Computed values

Q: What does HSE06 hybrid DFT give for PtPdZr₁₀ (No. 12)?
A: The formation energy from the elements is -0.25 eV/atom.

Q: What does r2SCAN meta-GGA give for BaCu2Se2 (Fddd)?
A: The Cu NQCC (absolute value) is 10.8 MHz, the highest pure quadrupole resonance frequency of copper is 5.40 MHz, the selenium electric field gradient (V_zz) is -11.0 ×10²¹ V/m² and the η_Q(Se) is 0.25.

Measurements on SiC (3C, F-43m) find a defect level above the valence band of 0.73 eV (for B, acceptor, deep level) and a defect level above the valence band of 350 meV (for B, shallow acceptor).
Task: estimate the HSE06 hybrid DFT result for B_C in 3C-silicon carbide.
Answer: trap level E_t − E_v (0/1+) 0.17 eV, trap depth E_c − E_t (0/1+) 2.06 eV, trap level E_t − E_v (1-/0) 0.67 eV and trap depth E_c − E_t (1-/0) 1.56 eV

Q: What does r2SCAN meta-GGA give for Rh₄Mg₃Sc (No. 166)?
A: The formation energy from the elements is -0.67 eV/atom.

Task: estimate the r2SCAN meta-GGA result for neutral V_P in RuScP (No. 189) (site 1a at 0 0 0, P-rich).
Answer: defect formation enthalpy ΔH_f 3.08 eV

Task: estimate the r2SCAN meta-GGA result for CaPd6Sb4 (P-6m2).
Answer: 3d-projected local density of states at the Fermi level per eV per calcium atom 0.24, 4d-projected local density of states at the Fermi level per eV per palladium atom 0.26, 5s-projected local density of states at the Fermi level per eV per antimony atom 0.064 and 5p-projected local density of states at the Fermi level per eV per antimony atom 0.44

Q: What does r2SCAN meta-GGA give for Ti₁₀O₁₃ (No. 12)?
A: The area-averaged γ of the equilibrium crystal shape (ECS) is 1.10 J m⁻², the proportion of the equilibrium particle surface occupied by the dominant facet type is 36 %, the Wulff shape flatness is 1.01, the crystal elongation from the Wulff construction is 1.16, the sphericity of the Wulff shape is 0.82 and the energy of formation for a particle 5 nanometres in size is -2.896 eV/atom.

Q: What does r2SCAN meta-GGA give for dysprosium (No. 166)?
A: The total magnetic moment without the 4f contribution is 0.00 μB per formula unit.

Task: estimate the r²SCAN+U result for RhZnCuO₄ (No. 74).
Answer: copper electric field gradient (V_zz) -14.7 ×10²¹ V/m², η_Q(Cu) 0.06, Cu NQCC (absolute value) 78.0 MHz, highest pure quadrupole resonance frequency of copper 39.0 MHz, zinc electric field gradient (V_zz) -0.52 ×10²¹ V/m² and η_Q(Zn) 0.59

Task: estimate the r2SCAN meta-GGA result for ZrCa₆S₈ (No. 225).
Answer: cell volume per atom 24.1 Å3/atom

Q: What does r²SCAN+rVV10 give for MoTa₂Se₆ (No. 12)?
A: The absorption cross section per unit volume of a small sphere in water from 400 to 700 nm is 11 μm²/μm³ and the absorption cross section per unit volume of a small sphere in water from 700 to 1350 nm is 5.6 μm²/μm³.

Task: estimate the r²SCAN+rVV10 with HSE06 band edges result for zinc thioaluminate (110) [Fd3̄m] on lithium zinc nitride (110) [F4̄3m].
Answer: valence-band offset (ZnAl₂S₄ minus LiZnN) -2.61 eV and conduction-band offset (ZnAl₂S₄ minus LiZnN) -1.09 eV

Task: estimate the r²SCAN+rVV10 shifted to the HSE06 gap result for CdLaRbCl₆ (No. 163).
Answer: n_∞ 1.67, optical permittivity ε_opt 2.80, n at 589 nm 1.70, long-wavelength Δn 0.022, birefringence at 589 nm 0.025 and Abbe number (ν_d) 39

Task: estimate the PBEsol+SOC result for gadolinium ditelluride (No. 129).
Answer: largest single-site spin moment (m_max) 6.672 Bohr magnetons and highest atom-resolved orbital moment m_L in absolute value 0.164 Bohr magnetons

Q: What does HISS give for Sn₂AlMgBa (No. 119) (+0.75% shear strain between [001] and [100])?
A: The theoretical energy gap is 0.00 eV.

Q: What does r2SCAN meta-GGA give for GaV₂Ti (No. 40)?
A: The per-atom electron population of the occupied Ti(3d) states is 2.9, the centroid of the occupied Ti 3d PDOS (E_F = 0) is -1.61 eV, the per-atom electron population of the occupied V(3d) states is 3.9, the centroid of the occupied V 3d PDOS (E_F = 0) is -1.50 eV, the per-atom electron population of the occupied Ga(4s) states is 1.2 and the centroid of the occupied Ga 4s PDOS (E_F = 0) is -7.16 eV.

Task: estimate the r²SCAN shifted to the HSE06 gap+SOC result for Pb₂CaBaCl₈ (No. 47).
Answer: absorption threshold for vertical transitions at α = 1 μm⁻¹ 4.32 eV, theoretical absorption onset relative to the band gap 0.56 eV, absorption threshold for vertical transitions at α = 10 μm⁻¹ 4.51 eV, direct absorption coefficient at 589 nm 0.00 per μm and ideal solar cell efficiency η (thickness L = 0.5 μm, direct absorption) 0.0 %

Q: What does r2SCAN meta-GGA give for ReLu₂C₂ (No. 62)?
A: The elastic constant C11 is 281 GPa, the elastic constant C12 is 54.4 GPa, the elastic constant C13 is 85.1 GPa, the elastic constant C22 is 310 GPa, the elastic constant C23 is 65.7 GPa and the elastic constant C33 is 268 GPa.

Task: estimate the r2SCAN meta-GGA result for Na2PuTiSe4 (P2/m).
Answer: transport spin polarization P_t 100 %

Q: What does r2SCAN meta-GGA give for Al₃RbCs₂F₁₂ (No. 166)?
A: The NN Al–F separation is 1.75 angstrom, the NN Rb–F separation is 2.71 angstrom and the NN Cs–F separation is 2.98 angstrom.

Task: estimate the r2SCAN meta-GGA result for TiHfCSe (No. 164).
Answer: Im ε_inter at ħω = 3 eV 8.5 and Im ε_inter at ħω = 5 eV 12

Q: What does r2SCAN meta-GGA give for SnRhDy (No. 189)?
A: The 5d-projected local density of states at the Fermi level per eV per dysprosium atom is 0.56, the 4d-projected local density of states at the Fermi level per eV per rhodium atom is 0.49, the 5s-projected local density of states at the Fermi level per eV per tin atom is 0.014 and the 5p-projected local density of states at the Fermi level per eV per tin atom is 0.57.

Task: estimate the r2SCAN meta-GGA result for Cu₂PtHf₃ (No. 164).
Answer: average QTAIM charge of Hf 1.51 e, average QTAIM charge of Pt -2.45 e and average QTAIM charge of Cu -1.05 e

Task: estimate the r²SCAN+U result for CrCaO₃ (No. 2).
Answer: electron DOS effective mass 7.3 m0, effective density of states in the conduction band at 300 K 4.9e+20 per cm³, energy of the next same-spin conduction band above the lowest conduction band 0.03 eV, hole mass 3.4 m0, m_h* (DOS) 4.4 m0 and effective density of states at the valence band edge at 300 K 2.3e+20 per cm³

Q: What does MACE-MPA-0 (machine-learned potential) give for ordered Mg₀.₇₅Hg₀.₂₅O (No. 12)?
A: The minimum optical phonon frequency ω_min at the Γ point (imaginary modes negative) is 76.41 cm-1.

Q: What does HSE06 hybrid DFT give for PbCsBSe₃ (No. 194)?
A: The theoretical direct gap E_g^dir is 0.97 eV and the theoretical E_g^SOC is 0.87 eV.

Q: What does r²SCAN+rVV10 give for Tl5SbS6 (C2/m)?
A: The average volume of thallium atoms by Bader partitioning is 24.9 Å³, the average volume of antimony atoms by Bader partitioning is 20.2 Å³ and the average volume of sulfur atoms by Bader partitioning is 25.8 Å³.

Task: estimate the r2SCAN meta-GGA result for Mn₂Ta Laves phase.
Answer: tantalum electric field gradient (V_zz) -8.16 ×10²¹ V/m², η_Q(Ta) 0.88, Ta NQCC (absolute value) 625 MHz and highest pure quadrupole resonance frequency of tantalum 123 MHz

Task: estimate the r2SCAN meta-GGA result for Pd₆CoMg (No. 123).
Answer: d ln M/d ln V 0.36 and bulk modulus (K) 154 GPa

Q: What does r²SCAN shifted to the HSE06 gap give for La₂SrS₂F₄ (No. 139)?
A: The theoretical absorption onset relative to the band gap is 0.78 eV, the absorption threshold for vertical transitions at α = 10 μm⁻¹ is 4.32 eV, the direct absorption coefficient at 589 nm is 0.00 per μm and the ideal solar cell efficiency η (thickness L = 0.5 μm, direct absorption) is 1.7 %.

Q: What does r2SCAN meta-GGA give for Al₂Ni₄IrRuC (No. 123) (+2.4% uniaxial strain along [110])?
A: The unit-cell parameter a is 3.771 angstrom, the lattice parameter c is 14.82 angstrom, the ρ is 9.366 g/cm³, the mean nearest-neighbour distance is 2.188 angstrom, the min. Ir–1NN distance is 1.980 angstrom and the first-shell Ir bond distance (max.) is 1.980 angstrom.

Task: estimate the r2SCAN meta-GGA result for Pd₅Ni (No. 189).
Answer: nickel electric field gradient (V_zz) 1.71 ×10²¹ V/m², η_Q(Ni) 0.71, Ni NQCC (absolute value) 6.71 MHz and highest pure quadrupole resonance frequency of nickel 3.62 MHz